Simulation summary

At the MEAM (force field) level, hcp Mn shows a unit cell volume (2 atoms) of 24.95 Å³ and a volume per atom of 12.48 Å³.
At the GFN1-xTB (tight binding) level, Ga3AlP4 [P3m1] shows a unit cell volume of 355.7 Å³, a number of formula units Z of 2 and a volume per atom of 22.23 Å³.
According to r2SCAN meta-GGA, Cu6InSn [P-6m2] has a unit cell volume of 111.5 Å³ and a number of atoms in the cell of 8.
At the MACE-MPA-0 (machine-learned potential) level, Ge3N4 [P31c] shows a unit cell volume of 359.3 Å³ and a number of formula units Z of 4.